## MnZnGe (P4/nmm)
hybrid DFT (HSE06) results
remark: not the ground state
lowest optical phonon frequency at Γ (imaginary shown as negative): 68.30 1/cm

## C₉H₂₄Al₂N₂ (P2/c, #13)
r2SCAN+rVV10 results
formation energy relative to the convex hull: 227 meV per atom
atomization energy per atom: 4.02 eV/atom
ρ: 1.14 g cm⁻³